Calculated properties

Within r2SCAN+D4, zinc blende HgSe in F4̄3m, cubic is found to have a conventional cell volume of 234.7 Å³ and a number of formula units Z of 4.

CrSbO₄ in I4₁md, tetragonal was studied in DFT-PBE, where its conventional cell volume equals 267.8 Å³ and its number of formula units Z equals 4.

Within r2SCAN+rVV10, RuPt5 in Cmmm is found to have a unit-cell volume of 177.9 Å³, a number of atoms in the cell of 12 and a volume per atom of 14.82 Å³.

MnOs in Pm-3m was studied in DFT-r2SCAN, where its cell volume equals 26.90 Å³ and its number of formula units Z equals 1.

PdPt₃Cu₆ in P2₁/m, monoclinic was studied in DFT-r2SCAN, where its cell volume (20 atoms) equals 261.6 Å³.

Within DFT (LDA), ZnI₂ in P4₂/nmc, tetragonal is found to have a unit cell volume of 204.5 Å³ and a number of atoms in the cell of 6.

Within DFT-r2SCAN, NaAg₂TiF₇ in Cm, monoclinic is found to have a unit cell volume (Z = 2) of 285.7 Å³.

Within HSE12, CaSiN₂ in I4̄2d, tetragonal is found to have a cell volume (Z = 4) of 190.8 Å³.

Sr₅Te₄Se in I4/mmm, tetragonal was studied in r2SCAN+rVV10, where its volume of the unit cell equals 715.4 Å³ and its number of formula units Z equals 2.

Fe₂MnSn in Cmcm, orthorhombic was studied in DFT-r2SCAN, where its unit cell volume equals 234.1 Å³ and its number of formula units Z equals 4.

Within r2SCAN+rVV10, CsAlThSe4 in P21/m is found to have a conventional cell volume of 434.0 Å³ and a number of atoms in the cell of 14.

Cs2LiMnCl6 in I4/mmm was studied in r2SCAN+U+rVV10, where its unit cell volume (20 atoms) equals 515.8 Å³.

monoclinic NiP₂ was studied in DFT-r2SCAN, where its unit-cell volume equals 176.3 Å³ and its number of formula units Z equals 4.

Cu₁₅Sb₄BTe₂₀ in I4̄, tetragonal was studied in DFT-r2SCAN, where its conventional cell volume (80 atoms) equals 2145 Å³ and its volume per atom equals 26.81 Å³.

Within GFN1-xTB (tight binding), SnSi₇C₈ in Pm, monoclinic is found to have a unit cell volume of 184.0 Å³, a number of formula units Z of 1 and a volume per atom of 11.50 Å³.

Within r2SCAN+rVV10, TaW₇ in Im3̄m, cubic is found to have a unit cell volume (Z = 2) of 256.0 Å³.

Within DFT-r2SCAN, Gd₄PtSi₃ in Pm, monoclinic is found to have a unit cell volume of 182.4 Å³, a number of atoms in the cell of 8 and a volume per atom of 22.80 Å³.

Within optB86b-vdW, VMoO₅ in P4/n, tetragonal is found to have a volume of the unit cell (Z = 2) of 186.9 Å³.

Within r2SCAN+rVV10, CH₃NH₃TlGe₂Cl₆ in P1, triclinic is found to have a unit cell volume (17 atoms) of 318.4 Å³.

Na₂GaAlO₄ in P3̄m1, trigonal was studied in DFT-PBE, where its unit cell volume equals 97.13 Å³, its number of atoms in the cell equals 8 and its volume per atom equals 12.14 Å³.

Within HSE12s+SOC, TiVGe in P4/nmm, tetragonal is found to have a unit cell volume (6 atoms) of 88.26 Å³.

Within rSCAN, RuAl₂ in I4/mmm, tetragonal is found to have a volume of the unit cell of 82.15 Å³, a number of atoms in the cell of 6 and a volume per atom of 13.69 Å³.

Within PET-MAD-S 1.6 (machine-learned potential), YSc₄InN₆ in Pm, monoclinic is found to have a unit cell volume of 145.2 Å³ and a number of formula units Z of 1.

Hf₂WTi₂C₅ in R3m, rhombohedral was studied in MACE-MPA-0 (machine-learned potential), where its cell volume (hexagonal axes, Z = 3) equals 335.6 Å³.